Sc₃CrO₆ (R-3) was studied in r2SCAN+U shifted to the HSE06 gap, where its refractive index at long wavelengths equals 2.00, its electronic permittivity equals 4.02, its refractive index at 589 nm equals 2.04, its birefringence at long wavelengths equals 0.011, its birefringence at 589 nm equals 0.011 and its Abbe number equals 40.
CuMg₂InSe₄ (Cm) was studied in r2SCAN+rVV10 shifted to the HSE06 gap, where its refractive index at long wavelengths equals 2.53, its electronic permittivity equals 6.38, its refractive index at 589 nm equals 2.51, its birefringence at long wavelengths equals 0.249, its birefringence at 589 nm equals 0.304 and its onset of direct absorption at 1 per μm equals 1.06 eV.
Pu₂H₂I₃Br (P3m1) was studied in r2SCAN+rVV10 shifted to the HSE06 gap, where its refractive index at long wavelengths equals 2.16, its electronic permittivity equals 4.65, its refractive index at 589 nm equals 2.23, its birefringence at long wavelengths equals 0.057, its birefringence at 589 nm equals 0.101 and its Abbe number equals 15.
EuMn(CO₃)₂ (R-3) was studied in r2SCAN+U shifted to the HSE06 gap, where its refractive index at long wavelengths equals 1.74, its electronic permittivity equals 3.02, its refractive index at 589 nm equals 1.78, its birefringence at long wavelengths equals 0.157, its birefringence at 589 nm equals 0.165 and its Abbe number equals 17.
K₃La₂PrO₆ (C2/m) was studied in r2SCAN shifted to the HSE06 gap, where its refractive index at long wavelengths equals 1.84, its electronic permittivity equals 3.38, its refractive index at 589 nm equals 1.87, its birefringence at long wavelengths equals 0.094, its birefringence at 589 nm equals 0.102 and its Abbe number equals 36.
Li₃AuS₂ (Ibam) was studied in r2SCAN shifted to the HSE06 gap, where its refractive index at long wavelengths equals 2.30, its electronic permittivity equals 5.31, its refractive index at 589 nm equals 2.43, its birefringence at long wavelengths equals 0.018, its birefringence at 589 nm equals 0.044 and its Abbe number equals 13.
Within r2SCAN+rVV10 shifted to the HSE06 gap, C₁₁H₁₀N₂ (P-1) is found to have a refractive index at long wavelengths of 1.82, an electronic permittivity of 3.31, a refractive index at 589 nm of 1.88, a birefringence at long wavelengths of 0.506, a birefringence at 589 nm of 0.575 and a Abbe number of 19.
Within r2SCAN shifted to the HSE06 gap, Pb₂TiGeO₆ (P4mm) is found to have a refractive index at long wavelengths of 2.30, an electronic permittivity of 5.31, a refractive index at 589 nm of 2.39, a birefringence at long wavelengths of 0.029, a birefringence at 589 nm of 0.048 and a Abbe number of 19.
Within r2SCAN shifted to the HSE06 gap, K₂H₂P₂O₆·2H₂O (P2₁/c) is found to have a refractive index at long wavelengths of 1.54, an electronic permittivity of 2.38, a refractive index at 589 nm of 1.55, a birefringence at long wavelengths of 0.033, a birefringence at 589 nm of 0.035 and a Abbe number of 65. In experiments on K2H2P2O6(H2O)2 (phase not stated), the refractive index is 1.4893 (at 589 nm, least principal value, 298 K).
Rb₆Te₂O₉ (C2/c) was studied in r2SCAN shifted to the HSE06 gap, where its refractive index at long wavelengths equals 1.66, its electronic permittivity equals 2.75, its refractive index at 589 nm equals 1.68, its birefringence at long wavelengths equals 0.017, its birefringence at 589 nm equals 0.019 and its Abbe number equals 34.
NaSr3Gd(PO4)3F (P-3) was studied in r2SCAN shifted to the HSE06 gap, where its refractive index at long wavelengths equals 1.61, its electronic permittivity equals 2.60, its refractive index at 589 nm equals 1.62, its birefringence at long wavelengths equals 0.010, its birefringence at 589 nm equals 0.010 and its Abbe number equals 90.
CsPuCl₆ (P-31c) was studied in r2SCAN+rVV10 shifted to the HSE06 gap, where its refractive index at long wavelengths equals 1.86, its electronic permittivity equals 3.45, its refractive index at 589 nm equals 1.97, its birefringence at long wavelengths equals 0.017, its birefringence at 589 nm equals 0.023 and its onset of direct absorption at 1 per μm equals 2.62 eV.